## MoNi4 [I4/m]
LDA results
electronic density of states near the Fermi level (within about 0.2 eV): 0.984 states/eV per atom

## pucherite (bismuth vanadium tetraoxide), (001) face, outermost layer O, subsurface O and BiV, from the bulk band edges
r2SCAN results
valence band maximum below the vacuum level: 7.7 eV

## Mg5CuAg2 [Pbam]
r2SCAN results
volume-normalised absorption cross-section of a small spherical particle in water over 400–700 nm: 11 μm²/μm³
volume-normalised absorption cross-section of a small spherical particle in water over 700–1350 nm: 2.2 μm²/μm³

## Ag2CdSnSe2S2 [Fmm2], Sb_Sn center, in the growth that favours it most
r2SCAN+rVV10 with HSE06 band edges results
E_form (EF at midgap): 0.67 eV

## CrAmO3 [Pnma]
r2SCAN+U results
NV (300 K): 1.1e+20 cm^-3
VB1–VB2 splitting in the spin channel of the VBM: 0.07 eV
energy offset to the valence-band maximum of the other spin channel: 1.13 eV

## cubic BN (110)/K2Se3 (010) stack
r2SCAN+rVV10 results
work of separation per unit area: 0.54 J m-2
minimum interfacial distance: 2.33 Å
interfacial dipole shift: 1.05 eV

## La10Bi8O27 [P1]
r2SCAN results
calculated bandgap: 1.6 eV

## Ba3CoScO6 [R-3c], at 600 K
r2SCAN+U results
κL ∥ a (within one 100 nm grain): 1.9 W/(m K)
single-grain lattice thermal conductivity κl (b axis, 100 nm grain): 1.9 W/(m K)
lattice contribution to the thermal conductivity along c within one grain of size 100 nm: 5.4 W/(m K)

## CaMnN2 [P21/c], double counting: following, bands: pbesol, kelvin: 600
PBEsol+DMFT at 600 K, paramagnetic results
paramagnetic DMFT band gap: 0.0 eV
local magnetic moment at long times in dynamical mean-field theory: 1.13 μ_B
instantaneous on-site magnetic moment m_inst (DMFT): 2.22 μ_B

## TaPd6Al [P4/mmm]
SG4 results
atomic volume: 15 Å3/atom

## HfZrCS [P6_3mc]
r2SCAN results
real part of the dielectric function at 633 nm: -1.4
absorptive part ε2 of the complex permittivity for 633 nm light: 10

## Co2Fe3 [C2/m], +2.4% biaxial strain in the (001) plane
MEAM (force field) results
lowest ω_opt(Γ) (< 0 if imaginary): 78.03 1/cm

## SrBi3Fe3TiO12 [R3]
r2SCAN+U results
electron DOS effective mass: 10 m0
effective density of states in the conduction band at 300 K: 7.9e+20 cm^-3
E(next same-spin CB) − E(lowest CB): 0.07 eV
valence-band hole effective mass: 5.1 m0
hole DOS mass mdh: 11 m0
NV (300 K): 8.7e+20 cm^-3

## Sr4CaO5 [I4/m]
r2SCAN results
in-plane (ab) hole effective mass: 1.5 m0
hole effective mass along c: 1.6 m0

## ScIrBi [F-43m], (110) face, 6.8 Å film
PBEsol results
surface energy per unit area: 1.2 J m-2

## BaMg2P2 [P-3m1]
HSE06 results
calculated lowest direct bandgap: 2.50 eV
calculated electronic band gap Eg with SOC included: 1.76 eV